We ran r²SCAN+rVV10 on Ir8Rh2Co (space group C2/m) (remark: other calculations of this phase find no net moment) and found that its total spin moment is 2.08 μB/formula unit.
When Hf2Ta2TeSe (space group Pmma) is calculated with GGA-PBE, the total spin moment is 0.00 μB/formula unit.
When tetragonal Zn2TeSe (space group P-4m2, no. 115) is calculated with HSE06+D3, the total spin moment is 0.00 μB/formula unit.
When triclinic IrSi2O6 (space group P-1, no. 2) is calculated with r²SCAN+rVV10, the total spin moment is 0.00 μB/formula unit.
When Ag2ZnSiTe4 (space group I-4) is calculated with HSE, the total spin moment is 0.00 μB/formula unit.
When rhombohedral InAsNi2O6 (space group R3, no. 146) is calculated with GGA-PBEsol, the total spin moment is 0.00 μB/formula unit.
We ran r²SCAN on tetragonal IrEuSi3 (space group I4mm, no. 107) and found that its total spin moment is 0.00 μB/formula unit.
When tetragonal BeAs2O6 (space group P4_2/mnm, no. 136) is calculated with r²SCAN, the total spin moment is 0.00 μB/formula unit.